| compound | space group | method | cell volume V [Å³] | number of atoms in the cell |
|---|---|---|---|---|
| hexagonal NaS | No. 194 | GGA-PBE | 112.5 | 4 |